DFT results

bcc Ta / EAM (force field) / volume of the conventional unit cell: 36.07 Å³ / number of atoms in the cell: 2 / volume per atom: 18.03 Å³
ScSe (P6̄m2) / r2SCAN / volume of the conventional unit cell: 41.44 Å³ / number of formula units Z: 1 / volume per atom: 20.72 Å³
Zr₅YN₆ (C2/m) / r2SCAN / volume of the conventional unit cell: 297.6 Å³ / number of atoms in the cell: 24
Na2AgTcF8 (Cmmm) / r2SCAN / volume of the conventional unit cell: 342.2 Å³ / number of atoms in the cell: 24 / volume per atom: 14.26 Å³
AlScCO (P6₃mc) / PBEsol / volume of the conventional unit cell: 92.15 Å³ / number of formula units Z: 2
SrAgP (P63/mmc) / HSE06 / volume of the conventional unit cell: 282.6 Å³ / number of atoms in the cell: 12
TaMoTiC₃ (C2/m) / PBEsol / volume of the conventional unit cell: 247.9 Å³ / number of formula units Z: 4
SrNbNO2 (I4cm) / SevenNet-l3i5+D3(BJ) (machine-learned potential) / volume of the conventional unit cell (Z = 4): 269.0 Å³